Calculated properties

Ni₁₄RhPt (Amm2) was studied in r²SCAN with spin–orbit coupling, where its MAE/V equals 0.79 MJ/m³, its magnetic anisotropy energy (MAE) equals 0.059 meV per magnetic atom, its anisotropy field equals 2.6 T, its magnetic hardness parameter κ equals 1.31, its upper limit of the energy product equals 114 kJ/m³ and its net spin magnetization equals 0.76 T.
Within r2SCAN meta-GGA, La₃Ag₂Ga (P3̄m1) is found to have a Bader partial charge averaged over La sites of 1.28 e, a Bader partial charge averaged over Ag sites of -1.20 e and a Bader partial charge averaged over Ga sites of -1.44 e.
Within optB88-vdW, ZrHf₂S₂Se₄ (P3̄m1) (remark: without LO-TO splitting) is found to have an ω_max(Γ) of 302 cm⁻¹.
La2RhIrSn4 (Amm2) was studied in r2SCAN meta-GGA, where its lightness in the CIE L*a*b* color space equals 73, its a* value equals 1, its b* equals 7 and its colour coordinate C* (CIELAB) equals 7.
Within r²SCAN+rVV10 with HSE06 band edges, a cubic Au(100)/cubic SnF₃(100) stack (remark: this method failed a lab check: a barrier's change between two metals on one substrate) is found to have an n-SBH of 1.37 eV and a p-SBH of 2.60 eV.
Within r²SCAN+rVV10, SiO₂(110) (I4̄2d) on cubic CdF₂(111) is found to have a closest atomic contact across the interface of 1.63 Å.
Within HSE06 hybrid DFT, Ag₂FeBr₄ (I4̄2m) is found to have a calculated smallest direct gap of 3.18 eV.
Within r²SCAN+rVV10, 3R-molybdenum disulphide (R3m) (for T = 300 K) is found to have a median phonon mean free path for heat conduction of 150 nm, a median speed of heat-carrying phonons of 3.8 km s⁻¹ and a κ-weighted median phonon relaxation time of 29 ps.